Crystal, Space group, System, Functional, Remark, Energy of formation [eV], experiment
Ba2CaWO6, I4/m, "neutral V_O center (6-fold site), 30-atom cell, chemical potentials of the pure elements", PBE, doubtful: it includes the strain energy of another functional's geometry, 6.2, -
W3MoS8, Pmm2, "neutral V_W center (site 3 of 3), 24-atom cell, chemical potentials of the pure elements", r²SCAN+rVV10, doubtful: it includes the strain energy of another functional's geometry, 6.8, -
Sr2CrNpO6, I4/m, "neutral V_O center, at the O-rich extreme", r²SCAN+U, -, 5.2, -
Pt5Au3, I4/mmm, "neutral Pt_Au center (next to 4 Au and 8 Pt), 32-atom supercell, Au-rich conditions", PET-MAD-S 1.6 (machine-learned potential), -, -0.2, -
InAlS3, P6_3/mmc, "neutral In_i center, 30-atom cell, chemical potentials of the pure elements", PET-OMat-S (machine-learned potential), -, 1.7, -
Ge5STe4, Cm, "neutral V_Te center (site 4 of 4), 30-atom cell, chemical potentials of the pure elements", PBE, -, 2.2, -
CsCl-type LiHg, -, "neutral H_i center, 32-atom supercell, Li-rich conditions", RPBE, doubtful: it includes the strain energy of another functional's geometry, 0.9, -
AlCu, P4/mmm, "neutral V_Cu center, 32-atom supercell, Al-rich conditions", PET-MAD-S 1.6 (machine-learned potential), doubtful: it relaxed to a cell whose proportions differ from the given one's by over 8%, -0.2, -
AlSiS3, R-3, "neutral V_Si center, at the Si-rich extreme", r2SCAN, -, 2.7, -
Nb, Im-3m, "neutral Nb vacancy, 32-atom cell, from the pure elements", PET-OMAD-S (machine-learned potential), -, 2.6, "Nb (bcc, Im-3m): vacancy formation energy = 2.7 eV"
LiSi11BO24, C2, "neutral V_Si center, at the Si-rich extreme", r2SCAN, -, 12.9, -
LiCu3TiSe4, P-43m, "neutral V_Se center, at the Se-rich extreme", r2SCAN, -, 4.1, -
Ga2TeSe, P6_3mc, "neutral Ga_Te center, 32-atom cell, chemical potentials of the pure elements", PET-OMat-S+D3(BJ) (machine-learned potential), -, 2.2, -
CuPt-ordered Ga2PAs, -, "neutral As_Ga center (next to 3 As and 1 P), 28-atom cell, chemical potentials of the pure elements", PET-OMat-S+D3(BJ) (machine-learned potential), -, 2.2, -